Compound  Space group  Functional  Result
CeMgPd₅P₂  P4/mmm  r2SCAN  colour CIELAB (L*) 82; colour CIELAB (a*) 0.00; colour CIELAB (b*) 8; colour CIELAB (C*) 8
NiRhPd  Pmm2  r2SCAN  magnetic moment 0.64 μB/atom
SrPdZnGa  R3m  r2SCAN  permittivity at 633 nm (ε1) -8.9; permittivity at 633 nm (ε2) 8.0
La₂CdPtO₆  P2₁/c  r2SCAN  calculated least direct gap 2.08 eV; calculated band gap with spin-orbit coupling 1.96 eV